Simulation summary

tetragonal La2Cu2O2TeS (space group No. 99) by r2SCAN -> strongest IR peak position 300 cm⁻¹, integrated IR intensity (strongest peak) 2682 km/mol, sum of infrared (IR) band intensities 5657 km/mol, largest ωLO among the polar modes 536 cm⁻¹
rhombohedral Sr3ScRhO6 (space group No. 167) by r2SCAN -> strongest IR peak position 557 cm⁻¹, integrated IR intensity (strongest peak) 1609 km/mol, sum of infrared (IR) band intensities 7106 km/mol, largest ωLO among the polar modes 639 cm⁻¹
MgCd4Te5 (space group I-4m2) by r²SCAN+rVV10 and r²SCAN -> strongest IR peak position 242 cm⁻¹, integrated IR intensity (strongest peak) 351 km/mol, sum of infrared (IR) band intensities 1506 km/mol, largest ωLO among the polar modes 281 cm⁻¹
monoclinic AgMgGaSe3 (space group No. 8) by r²SCAN+rVV10 and r²SCAN -> strongest IR peak position 271 cm⁻¹, integrated IR intensity (strongest peak) 267 km/mol, sum of infrared (IR) band intensities 1240 km/mol, largest ωLO among the polar modes 333 cm⁻¹
TlSbP2S6 (space group P21) by r²SCAN+rVV10 and r²SCAN -> strongest IR peak position 593 cm⁻¹, integrated IR intensity (strongest peak) 506 km/mol, sum of infrared (IR) band intensities 3728 km/mol, largest ωLO among the polar modes 667 cm⁻¹
γ-Co2SiO4 by r²SCAN+U and HSE06 -> strongest IR peak position 805 cm⁻¹, integrated IR intensity (strongest peak) 3152 km/mol, sum of infrared (IR) band intensities 5057 km/mol, largest ωLO among the polar modes 947 cm⁻¹
Cu2GaAlSe2S2 (space group C2) by r2SCAN -> strongest IR peak position 417 cm⁻¹, integrated IR intensity (strongest peak) 438 km/mol, sum of infrared (IR) band intensities 1989 km/mol, largest ωLO among the polar modes 441 cm⁻¹
orthorhombic BaCdS2 (space group No. 62) by r²SCAN+rVV10 and r²SCAN -> strongest IR peak position 209 cm⁻¹, integrated IR intensity (strongest peak) 265 km/mol, sum of infrared (IR) band intensities 1459 km/mol, largest ωLO among the polar modes 319 cm⁻¹
monoclinic BaZnV2O7 (space group No. 14) by r2SCAN -> strongest IR peak position 772 cm⁻¹, integrated IR intensity (strongest peak) 1321 km/mol, sum of infrared (IR) band intensities 7667 km/mol, largest ωLO among the polar modes 990 cm⁻¹
K2MnF4 (space group I4/mmm) by r²SCAN+U and HSE06 -> strongest IR peak position 436 cm⁻¹, integrated IR intensity (strongest peak) 387 km/mol, sum of infrared (IR) band intensities 1344 km/mol, largest ωLO among the polar modes 496 cm⁻¹
V3O7 (space group Pmmn) by r²SCAN+U+rVV10 and HSE06 -> strongest IR peak position 589 cm⁻¹, integrated IR intensity (strongest peak) 3447 km/mol, sum of infrared (IR) band intensities 11599 km/mol, largest ωLO among the polar modes 1112 cm⁻¹
orthorhombic GeO2 (space group No. 40) by r2SCAN -> strongest IR peak position 842 cm⁻¹, integrated IR intensity (strongest peak) 410 km/mol, sum of infrared (IR) band intensities 1772 km/mol, largest ωLO among the polar modes 968 cm⁻¹